First-principles data

According to r2SCAN+rVV10, Al2SbP (I-42d) has an average volume per atom of 24.4 Å3/atom. According to GW (G0W0@PBEsol), InAlN2 (#156) (-2.4% biaxial strain in the (10-10) plane) has a theoretical Eg (direct) of 2.001 eV. Measurements on Al0.5In0.5N (alloy, wurtzite, P63mc) find an optical gap of 2.56 eV (film, sputtered on sapphire, degenerate n-type 10^20-10^21 cm-3, Burstein-Moss shifted).